Pd3CuAu12 (P4/mmm) / r²SCAN / E_hull 9 meV/atom / cohesive energy 3.65 eV per atom / density of states at the Fermi energy 0.35 per eV per atom / bare electronic specific heat coefficient γ 13.0 mJ/(mol K²) / calculated density 17.11 g/cc / formation enthalpy with spin-orbit coupling -0.078 eV per atom
MgMnRhPt (F-43m) / r²SCAN / E_hull 15 meV/atom / cohesive energy 4.67 eV per atom / density of states at the Fermi energy 0.31 per eV per atom / bare electronic specific heat coefficient γ 2.96 mJ/(mol K²) / calculated density 10.66 g/cc / formation enthalpy with spin-orbit coupling -0.641 eV per atom